compound	space group	functional	result
WMoS2Te2	#156	DFT-LDA	volume of the unit cell 121.5 Å³; number of atoms in the cell 6
ordered CdS0.6Se0.4	#71	PET-MAD-S 1.6 (machine-learned potential)	cell volume 425.3 Å³; number of atoms in the cell 20; volume per atom 21.27 Å³
PS2	#164	r²SCAN+D3(BJ)	cell volume V 53.29 Å³; number of formula units Z 1
Y2Ag3ScTe6	#12	r²SCAN+rVV10	volume of the unit cell 669.8 Å³; number of formula units Z 2
Sc3GaN4	#69	PET-OMat-S (machine-learned potential)	cell volume V 716.5 Å³; number of formula units Z 8
AgPS3	#12	r²SCAN	conventional cell volume (Z = 4) 445.2 Å³; volume per atom 22.26 Å³
Cs2CdSeSO6	#160	LAK	cell volume (hexagonal axes) 611.2 Å³; number of formula units Z 3
PbSnTe2	Amm2	DFT-LDA	volume of the unit cell 247.4 Å³; number of formula units Z 2; volume per atom 30.93 Å³
gamma-MoNi3	-	r²SCAN	cell volume V (8 atoms) 92.33 Å³; volume per atom 11.54 Å³
MgTiN2	#141	TM	unit cell volume (16 atoms) 155.0 Å³
MgTi2Cu3	P4/mmm	HSE	unit cell volume (6 atoms) 89.77 Å³
Cu3CdZn2S6	#156	r²SCAN	cell volume (12 atoms) 231.0 Å³
beta-silicon carbide	-	revPBE	volume of the conventional unit cell 84.65 Å³; number of formula units Z 4
Ba2MgIn3Sn4	#115	r²SCAN	cell volume V 311.9 Å³; number of formula units Z 1; volume per atom 31.19 Å³
HfNi4Al3	#123	r²SCAN	unit-cell volume 102.9 Å³; number of atoms in the cell 8
Be(HF2)F	#19	GGA-PBE	volume of the conventional unit cell (20 atoms) 274.6 Å³